Within DFT-r2SCAN, tetragonal SrNi2Si2N (space group I4/mmm) is found to have an ε2^inter(3 eV) of 7.1 and an ε2^inter(5 eV) of 6.4.